Computed values

tetragonal ordered Cd0.5Zn0.5SiP2 (space group #82), valence-band holes / r2SCAN + spin-orbit coupling / Seebeck coefficient at 600 K and a carrier concentration of 1e+18 cm⁻³ 676 μV/K / Seebeck coefficient at 600 K and a carrier concentration of 1e+19 cm⁻³ 479 μV/K / Seebeck coefficient at 600 K and a carrier concentration of 1e+20 cm⁻³ 289 μV/K / Seebeck coefficient at 600 K and a carrier concentration of 1e+21 cm⁻³ 132 μV/K
orthorhombic GeSbS (space group #52), electrons in the conduction band / HSE06 + spin-orbit coupling / Seebeck coefficient at 600 K and a carrier concentration of 1e+18 cm⁻³ -635 μV/K / Seebeck coefficient at 600 K and a carrier concentration of 1e+19 cm⁻³ -437 μV/K / Seebeck coefficient at 600 K and a carrier concentration of 1e+20 cm⁻³ -247 μV/K / Seebeck coefficient at 600 K and a carrier concentration of 1e+21 cm⁻³ -88 μV/K
La3IrAu (space group Pnma), 193Ir Mössbauer spectrum / r²SCAN / δIS (Ir, rel. to Ir metal) 3.55 mm/s
Ce2AuP2O (space group P-1), at 600 K / r²SCAN / upper cut-off frequency enclosing 50% of the integrated spectral thermal conductivity κ(ω) 34 cm⁻¹ / upper cut-off frequency enclosing 90% of the integrated spectral thermal conductivity κ(ω) 105 cm⁻¹
monoclinic copper zirconium selenide Cu2ZrSe3 (space group #12) / r2SCAN + spin-orbit coupling (remark: The undoped crystal's own electrons and holes change the coefficient by 10 μV/K or more up to 10¹⁸ per cm³ at 600 K and up to 10¹⁹ at 900 K, and the second set's often at heavier doping and lower temperature too. Those values, of which some even have their sign reversed, hang on the gap, and on giving electrons and holes the same relaxation time. r2SCAN usually makes a gap too narrow) / thermopower S (undoped, T = 300 K) 50 μV/K / thermopower S (undoped, T = 600 K) -101 μV/K / thermopower S (undoped, T = 900 K) -107 μV/K
rhombohedral CaPa2CO4 (space group #166) / r²SCAN / magnetization M 0.0 Bohr magnetons per atom
tetragonal MnPd5Cu4 intermetallic (space group #123) / r²SCAN / Drude plasma frequency 4.50 eV / vF,rms 5.95 ×10⁵ m/s / product of resistivity and mean free path 15.6 ×10⁻¹⁶ Ω m² / smallest intraband plasma frequency 4.37 eV / maximum plasma frequency 4.56 eV / ρλ along the most favorable axis 15.6 ×10⁻¹⁶ Ω m²
Ba2Ru4Ge3As (space group Amm2) / r²SCAN / magnitude of e²qQ/h at the As site 33.4 MHz / highest ν_NQR(As) 16.9 MHz
monoclinic manganese scandium titanium oxide MnScTiO5 (space group #14) / r2SCAN+U / magnetization M 0.5 Bohr magnetons per atom
monoclinic SrHfSi2O7 (space group #5) / r²SCAN / elastic constant C11 297 GPa / elastic constant C12 88.1 GPa / elastic constant C13 106 GPa / elastic constant C22 196 GPa / elastic constant C23 124 GPa / elastic constant C33 222 GPa
K2Bi2SnS6 (space group C2/m) / r2SCAN+rVV10 shifted to the HSE06 gap / refractive index at 589 nm normal to the ab plane 2.58 / b-axis refractive index at 589 nm 2.97 / a-axis refractive index at 589 nm 3.00
monoclinic Ba2SiS2Se2 (space group #11) / r²SCAN / mean Si–neighbor distance (4 nearest neighbors) 2.199 Å
tetragonal Th2Al intermetallic (space group #140) / r²SCAN / colour parameter L* 89 / CIELAB a* -1 / CIE b* -1 / colour coordinate C* (CIELAB) 2
rhombohedral ordered Cd0.5Zn0.5Se0.5S0.5 (space group #160), valence-band holes / HSE06 + spin-orbit coupling / largest ratio of power factor to scattering time at 300 K 4.3 ×10¹⁰ W/(m K² s) / largest ratio of power factor to scattering time at 600 K 16 ×10¹⁰ W/(m K² s) / largest ratio of power factor to scattering time at 900 K 31 ×10¹⁰ W/(m K² s)
rhombohedral ScSb3Te6 (space group #166), F substitutional on Te, 9e site (0.5, 0, 0) / HSE / charge-state transition level (+/−) referenced to the VBM 0.70 eV / charge-state transition level (+/−) under the CBM 0.32 eV
Y4Rh2Zn5 (space group P2/m) / r²SCAN / 450 nm reflectance 53 % / 550 nm reflectance 60 % / 633 nm reflectance 63 % / 650 nm reflectance 64 %
triclinic C20H20MnN2O8 (space group #2) / r2SCAN+rVV10 / area-normalized exfoliation energy 19.4 meV Å⁻² / E_exf 41 meV per atom / ionisation energy I of the free-standing layer 4.12 eV / electron affinity of an isolated layer 3.39 eV
Au3SnP7 (space group P21/m), electrons / r2SCAN + spin-orbit coupling (remark: The undoped crystal's own electrons and holes change the coefficient by 10 μV/K or more up to 10¹⁸ per cm³ at 300 K, up to 10¹⁹ at 600 K and up to 10²⁰ at 900 K, and the second set's often at heavier doping and lower temperature too. Those values hang on the gap, and on giving electrons and holes the same relaxation time. r2SCAN usually makes a gap too narrow. HSE06 gives these bands a gap of 0.47 eV) / largest ratio of power factor to scattering time at 300 K 5.5 ×10¹⁰ W/(m K² s) / largest ratio of power factor to scattering time at 600 K 16 ×10¹⁰ W/(m K² s) / largest ratio of power factor to scattering time at 900 K 28 ×10¹⁰ W/(m K² s)
monoclinic MgAu2 intermetallic (space group #12) / r²SCAN / volume per atom 17 A^3/atom
cubic ordered Mo0.5W0.5V2 (space group #216) / TPSS / theoretical energy gap 0.0 eV
TiZnAl (space group P-6m2) / GGA-PBEsol / bulk resistivity at room temperature 29 micro-ohm cm
trigonal Re3OsCu intermetallic (space group #164) / Meep, on r2SCAN / wire-grid polarizer extinction ratio at 365 nm 42.0 dB / WGP transmittance at 365 nm 64 %
BiTa7O19 (space group P6322) / r²SCAN / highest polar LO phonon frequency 996 cm⁻¹
rhombohedral LaAlO3 (space group R-3c), La 3d core level, reference: fcc lanthanum, in space group 225 / r²SCAN / ΔBE (initial-state contribution) -3.06 eV / relaxation contribution to the binding energy shift 3.77 eV
tetragonal LaY5Cu4 intermetallic (space group #83) / r²SCAN / magnetization M 0.0 Bohr magnetons per atom
triclinic Sn7Ge15IrO44(PO4) (space group #1) / r2SCANh / bandgap calculated with spin–orbit coupling (SOC) 1.49 eV / E_hull (compound itself excluded from the hull) 92 meV per atom
monoclinic cobalt iron ruthenium sulfide Co2FeRuS5 (space group #12) / r2SCAN+rVV10 / maximum atomic magnetic moment μ_max 3.42 μB / saturation magnetization 0.04 T / magnitude of the spin polarization at the Fermi level 75 % / energy of the lowest non-ferromagnetic order relative to the ferromagnetic state -41 meV per magnetic atom
rhombohedral aluminum chloride AlCl3(11-26) slab (space group #167) / r²SCAN / valence band maximum below the vacuum level 8.1 eV
MgCdZn3O5 (space group R3m) / HISS+SOC / theoretical energy gap 2.8 eV
MgCdZn2S4 (space group I-42m) / r²SCAN / band gap pressure coefficient 57.1 meV/GPa / theoretical volumetric deformation potential of the energy gap -3.90 eV / theoretical direct band gap deformation potential ∂Eg,dir/∂ln V -3.90 eV / bulk modulus 68.3 GPa
orthorhombic yttrium indium nitride Y2InN(0 0 1) slab (space group #63), thickness t = 9.6 Å / TM (remark: doubtful: it includes the strain energy of another functional's geometry) / surface energy σ 1.2 J m-2
monoclinic PtGa2I4Br4 (space group #12) / r2SCAN+rVV10 / Ga-site Vzz 7.08 ×10²¹ V/m² / η of the EFG at Ga 0.64 / magnitude of e²qQ/h at the Ga site 29.3 MHz / highest ν_NQR(Ga) 15.6 MHz / I-site Vzz -62.0 ×10²¹ V/m² / η of the EFG at I 0.42